DFT results

Sr2MgMn2As2O2 [I4/mmm] / r2SCANh / band gap by r2SCANh: 1.68 eV / excess of the least direct gap over the band gap by r2SCANh: 0.02 eV